| compound | symmetry | functional | result |
|---|---|---|---|
| AlMo3N5 | C2/m | r2SCAN | volume of the unit cell 725.0 Å³; number of atoms in the cell 72; volume per atom 10.07 Å³ |
| ScGa3Al2N6 | C222 | PET-OMAD-S (machine-learned potential) | unit cell volume 276.5 Å³; number of formula units Z 2; volume per atom 11.52 Å³ |